First-principles data

Mn₃GeCl₈ (R3̄m, No. 166) was studied in HSE06, where its maximum absolute site-projected moment within Mn spheres equals 4.51 μ_B.
Within r2SCAN, CaLa2Pd4Ge3 (P-4m2) is found to have a V_zz(Ca) of 4.23 ×10²¹ V/m², a Ca-site field-gradient asymmetry parameter of 0.00, a magnitude of e²qQ/h at the Ca site of 4.18 MHz, a highest nuclear quadrupole resonance frequency of calcium of 0.895 MHz, a V_zz(La) of 6.22 ×10²¹ V/m² and a La-site field-gradient asymmetry parameter of 0.72.
Within r2SCAN, Rb₂PuSi₃O₉ (P6₃/m, No. 176) is found to have an energy above the convex hull of 0.0 meV atom⁻¹, an E_coh per atom of 5.94 eV per atom, a crystal density of 4.50 g/cm3 and a formation energy with SOC of -3.003 eV per atom.
MgIr₂In₄ (R3̄m, No. 166) was studied in r2SCAN, where its partial DOS of Ir 5d states at E_F per eV and Ir atom equals 0.49, its partial DOS of In 5s states at E_F per eV and In atom equals 0.063 and its partial DOS of In 5p states at E_F per eV and In atom equals 0.37.
Within HSE06, CsH₂N (Cm, No. 8) (remark: without LO-TO splitting) is found to have a maximum zone-center phonon frequency (no LO-TO splitting) of 3475 1/cm.
Rb₃PrNd₂Te₆ (C2/m, No. 12) was studied in r²SCAN+rVV10, where its b-axis electron effective mass equals 0.42 mₑ, its electron effective mass along [100] equals 0.42 mₑ and its effective mass of electrons along the ab-plane normal equals 0.72 mₑ.
Within PBE0, F on O's site next to a vacancy of Y in cubic Y2O3 (Ia-3) (remark: the host may rearrange around F_O–v_Y(+2); the host may rearrange around v_Y(+1)) is found to have an E_bind (positive means attraction) for F_O• + V_Y• ⇌ (F_O-V_Y)•• of 0.71 eV.
A Se_Si center in hexagonal diamond elemental silicon (substituted fraction x = 1/36) was studied in r2SCAN, where its unit-cell parameter a equals 3.853 angstrom, its cell parameter along the c axis equals 6.308 angstrom, its average distance from the impurity site to the 4 nearest atoms equals 2.529 angstrom and its per-atom volume change ΔV/V_0 equals 0.723 %.